DFT results

CaB2C4 in Amm2 / r2SCAN, quasi-harmonic to first order, at constant pressure, with the electrons' part, if any / heat capacity at constant pressure at 300 K (r2SCAN): 81.2 J/(mol K)
hcp Mg in P63/mmc / PET-OMAD-S (machine-learned potential) / lowest Γ-point phonon frequency excluding acoustic modes (imaginary reported as negative): 127.1 cm^-1 / linear CTE α_avg (300 K): 27.08 ppm/K / basal-plane linear expansion coefficient α⊥ at 300 K: 27.73 ppm/K / c-axis coefficient of thermal expansion (CTE) at 300 K: 25.78 ppm/K / Gruneisen gamma at 300 K: 1.657 / isobaric heat capacity Cp at T = 300 K: 24.44 J/(mol K); vs measured: linear thermal expansion coefficient = 25 10⁻⁶/K (fibre), linear thermal expansion coefficient = 27.1 10⁻⁶/K (in the basal plane, 293 K), linear thermal expansion coefficient = 27.1 10⁻⁶/K (hcp, along c, 288 to 308 K, direct dilatometry), Grüneisen parameter = 1.55 (hcp, 293 K), heat capacity = 24.9 J/(mol K) (293 to 324 K, mean over temperature range)
BaRu2O6 in P-31m, element: Ru / r2SCAN+rVV10, harmonic / high-to-low edge ratio of the lowest-lying vibrational band gap at the r2SCAN level (1 if no gap opens): 1.07 / zero-point vibrational energy (ZPVE) from the r2SCAN meta-GGA: 65.6 meV atom⁻¹ / r²SCAN-calculated S_vib at 298 K: 187.2 J/(mol K) / CV(298 K) from r2SCAN harmonic phonons: 171.0 J/(mol K) / ruthenium phonon band centre ωav (r2SCAN): 254 cm^-1 / 1D u_rms(Ru) at 298 K (r2SCAN): 0.072 Å
NbBe2B2 in I4/mmm / PBEsol, quasi-harmonic to first order, at constant pressure, with the electrons' part, if any / molar heat capacity Cp at 300 K using the PBEsol functional: 82.5 J/(mol K)